Crystal  Space group  System  Functional  Np isomer shift relative to NpAl2 [mm/s]
CsNaNpTe3 (cesium sodium neptunium telluride)  P21/m  Mössbauer hyperfine parameters of 237Np  r2SCAN+rVV10  4
Ca2ScNpN4 (calcium scandium neptunium nitride)  P2/m  Mössbauer hyperfine parameters of 237Np  r2SCAN  -33